First-principles data

DFT (r2SCAN) predicts that Na2O7SrTa2 (I4/mmm) has a Ta 5d orbital occupancy per atom of 2.4, an occupied Ta 5d band centre relative to the VBM of -3.79 eV, an O 2p orbital occupancy per atom of 5.0 and an occupied O 2p band centre relative to the VBM of -2.28 eV.
DFT (r2SCAN) predicts that CuIrTi2 (Cmcm) has a real permittivity ε′ at 633 nm of -3.1 and an imaginary part of the relative permittivity at 633 nm of 19.
DFT (r2SCAN) gives La2Rh3Si5 (Ibam) a lanthanum electric field gradient (Vzz) of 3.40 ×10²¹ V/m², a ηQ(La) of 0.75, a magnitude of the La quadrupole coupling constant of 17.0 MHz and a highest NQR transition frequency for La of 3.42 MHz.
DFT (r2SCAN) gives Ga2InS3Sc6 (C2/m) a calculated band gap of 0.00 eV.
HSE06+D3(BJ) predicts that C5H12N2S (P21/c) has a calculated minimum vertical band gap of 5.160 eV and a directionally averaged hole effective mass (harmonic mean) of 3.467 mₑ.
DFT (r2SCAN) predicts that Mo6Ta2V (C2/m) has an imaginary part of the dielectric constant due to interband transitions at 3 eV of 22 and an imaginary part of the dielectric constant due to interband transitions at 5 eV of 18.
DFT (r2SCAN) predicts that the (111) surface plane of FeSi-type GaPd (terminated by a half layer of Ga over 3 Pd) has a work function of 4.65 eV.
DFT (r2SCAN) gives C2HfN4 (Pbcn) a per-axis rms displacement of Hf atoms from equilibrium at 0 K of 0.031 Å, a per-axis rms displacement of C atoms from equilibrium at 0 K of 0.061 Å and a per-axis rms displacement of N atoms from equilibrium at 0 K of 0.067 Å.
hybrid DFT (HSE06) predicts that C16H12Ag2N8 (P-1) has a calculated smallest direct gap of 3.58 eV and a calculated band gap including spin-orbit coupling of 3.58 eV.
DFT (r2SCAN) predicts that Cd2F9Fr3Na (P-3m1) has a ħω_p of 0.68 eV, a Fermi velocity vF (rms) of 1.20 ×10⁵ m/s, a bulk resistivity × electron mean free path of 136 ×10⁻¹⁶ Ω m², a ħω_p,min of 0.39 eV, a largest principal value of ωp of 0.79 eV and a resistivity–mean free path product along the best axis of 104 ×10⁻¹⁶ Ω m².
DFT (r2SCAN) predicts that Ca6Mg2N (Fm-3m) has a net spin moment of 0.11 μB/atom.
DFT (PBEsol) gives YSc2Al2N5 (C2/m) (+0.5% biaxial strain in the (001) plane) (remark: doubtful) a CBM effective mass of 0.36 mₑ.
r2SCAN+U and HSE06 predicts that Au2F8Ni (P2_1/c) has a centre of the most intense infrared absorption band of 562 cm^-1, an integrated IR intensity (strongest peak) of 776 km/mol, a summed IR intensity ΣI_IR of 1981 km/mol and a highest polar longitudinal optical phonon frequency of 654 cm^-1.
DFT (r2SCAN) predicts that Al2PSb (R3m) (-3% biaxial strain in the (10-10) plane) has a minimum optical phonon frequency ω_min at the Γ point (imaginary modes negative) of 70.48 cm^-1, a mean κ_lat (T = 300 K) of 39.18 W m⁻¹ K⁻¹, an in-plane (⊥ c) lattice thermal conductivity at 300 K of 42.76 W m⁻¹ K⁻¹, a lattice thermal conductivity κL along c at 300 K of 32.02 W m⁻¹ K⁻¹ and an isotopically pure lattice thermal conductivity κ_pure at 300 K, averaged over x, y and z of 40.06 W m⁻¹ K⁻¹.
r2SCAN+U predicts that CdF6SnV (P-31c) has an E_above_hull of 100 meV per atom, a theoretical density of 4.77 g/cm³ and an E_form (SOC) of -2.552 eV/atom.
DFT (r2SCAN) gives ZnSnS (P3m1) a calculated band gap of 0.00 eV.
hybrid DFT (HSE06) gives interstitial Ag (Ag_i) in non-crystalline La2O3 (remark: this method failed its lab check; a learned potential made the glass) a site-to-site spread (1σ) of the (+3/+2) transition level above the valence band maximum of 0.58 eV, a site-to-site spread (1σ) of the (+2/+1) transition level above the valence band maximum of 0.34 eV, a site-to-site spread (1σ) of the (+1/0) transition level above the valence band maximum of 0.26 eV, a site-to-site spread (1σ) of the (0/-1) transition level above the valence band maximum of 0.16 eV, a site-to-site spread (1σ) of the (+3/+1) transition level above the valence band maximum of 0.22 eV and a site-to-site spread (1σ) of the (+1/-1) transition level above the valence band maximum of 0.20 eV.
hybrid DFT (HSE06) predicts that a thin (001)-oriented layer of Bi4Pt2Rh (around 12 Å in thickness, indices relative to the ordered structure's axes) has a N(E) within ~0.2 eV of EF of 0.462 states/eV per atom.
r2SCAN+U predicts that B2MnO6Sr (R-3) has an enthalpy of formation of -2.65 eV/atom.
DFT (r2SCAN) gives SrW5Ge3 (P-1) a volume per atom of 19.2 A^3/atom.
DFT (r2SCAN) predicts that F8Rb3Re (P6_3mc) has a net spin moment of 0.17 μB/atom.
DFT (r2SCAN) predicts that LaCI (C2/m) has a lowest plasma energy ħω_p over all polarisations of 0.22 eV, a middle principal plasma frequency normalised by the highest of 0.62, an integrated solar absorptance A_sol of an optically flat surface of 65 %, a light transmittance τv of a layer of thickness 10 nm under daylight illumination of 83 %, a localized surface plasmon resonance quality factor −ε1/ε2 at 633 nm of 0.00 and a reflectance R at λ = 633 nm of 27 %.
DFT (r2SCAN) gives CuAg2Au9 (P4/mmm) an average volume of copper atoms by Bader partitioning of 11.5 Å3, an average volume of silver atoms by Bader partitioning of 15.1 Å3 and an average volume of gold atoms by Bader partitioning of 18.0 Å3.
r2SCAN+rVV10 shifted to the HSE06 gap predicts that C15H16N2O3S (P-1) has a refractive index for 589 nm light polarised at an angle of 29° to the a-axis of 1.70, an index of refraction at 589 nm along a principal axis tilted 24° from b of 1.83 and a refractive index n for 589 nm light polarised at 34° to the c axis of 1.92.
DD-RSH-CAM predicts that HfLa2MgO6 (R-3) has a calculated band gap of 7.45 eV.
DFT (r2SCAN) predicts that KCu2NbS4 (Ama2) has a static dielectric constant ε0 of 10.3.
PET-OMat-S (machine-learned potential) gives HfNTi (P3m1) a C44 of 52.02 GPa, a Poisson's ratio (Hill) of 0.292, an isotropic aggregate VP of 5.288 km s⁻¹, a polycrystalline shear wave velocity of 2.867 km s⁻¹ and a ΘD (elastic) of 394.4 K.
DFT (r2SCAN) gives Ca5Mg6Y (Immm) a density of states at the Fermi level of 0.76 per eV per atom.
HISS gives CuSe6Y3 (P-1) (under uniaxial strain of +1% in the [001] direction) an energy difference ΔE with respect to the unstrained lattice of 0.558 meV per atom and a uniaxial stress σ (positive in tension) of 0.697 GPa.
DFT (PBEsol) gives CoPd3Y2 (R-3m) a calculated band gap of 0.00 eV.
r2SCAN+rVV10 predicts that Bi2Th (P4/nmm) has a density of states at the Fermi level of 0.35 per eV per atom.
r2SCAN with HSE06 band edges gives Zr at the Y position (ZrY) in CaS4Y2 (Pnma) (4c position, (x, y, z) = (0.35, 0.25, 0.3), growth chemical potentials minimizing the defect's E_form) (remark: further charges may be stable) an energy of defect formation with the Fermi level at the gap centre of -0.46 eV.